First-principles data

triclinic BaCuPd₂F₈ (space group #2) | r²SCAN and HSE06 | maximum polar LO phonon wavenumber: 613 cm-1
triclinic CoMnP₂O₇ (space group #1) | r²SCAN+U and HSE06 | maximum polar LO phonon wavenumber: 1219 cm-1